PBEsol run on PbNa2GeSe4 (Cm), +0.75% (010) biaxial strain finished: lowest optical phonon at the zone centre (negative if imaginary) = 30.68 cm⁻¹